r2SCAN+rVV10 predicts that C12H10N2PtS2 [C2/c] has a hole effective mass along the b axis of 2.4 m_e, a hole effective mass mh* at 3° from [001] of 5.7 m_e and an effective mass of holes at 3° to the bc-plane normal of 19 m_e. r²SCAN predicts that CuMoO4 [P-1] has a mh* (16° from b) of 8.7 m_e and a hole effective mass mh* at 11° from [001] of 14 m_e. r2SCAN+rVV10 predicts that Cs2TeI4Br2 [I4/mmm] has an in-plane (ab) hole effective mass of 0.76 m_e and a hole effective mass along the c axis of 32 m_e. r2SCAN+rVV10 predicts that HgH2S [C2/m] has a hole effective mass along the b axis of 0.63 m_e, a hole mass 3° off [10−1] of 0.97 m_e and an effective mass of holes at 26° to the bc-plane normal of 1.7 m_e. r2SCAN+U+rVV10 gives MnAgNaBr6 [P312] an in-plane (ab) hole effective mass of 9.8 m_e and a hole effective mass along the c axis of 12 m_e. r²SCAN gives Bi4O5Br2 [P2_1] a hole effective mass along the b axis of 6.8 m_e, a hole mass 6° off [101] of 7.4 m_e and a hole mass 23° off [10−1] of 35 m_e. r2SCAN+rVV10 predicts that Zn2CdRb2S4 [C2/m] has a hole effective mass along the b axis of 0.36 m_e, an effective mass of holes at 9° to the ab-plane normal of 14 m_e and a mh at 9° to [100] of 32 m_e. r2SCAN+rVV10 gives SrCsAsBr6 [P312] an in-plane (ab) hole effective mass of 24 m_e and a hole effective mass along the c axis of 8.9 m_e. r2SCAN+U predicts that LiMgMoCl6 [P-31c] has an in-plane (ab) hole effective mass of 3.4 m_e and a hole effective mass along the c axis of 2.3 m_e. r2SCAN+U predicts that SFMO [P2_1/c] has a hole effective mass mh* normal to the (001) plane of 1.0 m_e, a hole effective mass along the b axis of 3.6 m_e and a hole effective mass along a of 6.0 m_e. r2SCAN+U+rVV10 gives VInBr3 [Pnma] a hole effective mass along a of 1.2 m_e, a hole effective mass along the b axis of 1.9 m_e and a hole effective mass along the c axis of 3.1 m_e. r2SCAN+rVV10 gives PdCd2Rb2Cl8 [C2/m] a hole effective mass mh* at 15° from [001] of 7.8 m_e, an effective mass of holes at 15° to the bc-plane normal of 14 m_e and a hole effective mass along the b axis of 15 m_e. r²SCAN predicts that beta-copper pyroarsenate has a hole effective mass along the b axis of 1.6 m_e, a hole mass 8° off [101] of 1.9 m_e and a hole mass 6° off [10−1] of 21 m_e. r2SCAN+rVV10 gives TiCs2Br4F2 [C2/m] a hole effective mass along the b axis of 1.0 m_e, a mh at 7° to [100] of 4.0 m_e and an effective mass of holes at 7° to the ab-plane normal of 13 m_e. r²SCAN gives LiLuSe2 [R-3m] an in-plane (ab) hole effective mass of 1.2 m_e and a hole effective mass along the c axis of 0.46 m_e. r²SCAN gives Sb3O13P3 [P2_1/m] a hole effective mass along the b axis of 0.95 m_e and a hole effective mass along a of 5.5 m_e.